Computed values

formula	symmetry	method	largest shear thickness coupling k2 [%]	largest clamped film e31f [C/m²]	largest harvesting figure [GPa]
CaSc2HfO6	R3	DFT (r2SCAN)	1.1	0.45	1.4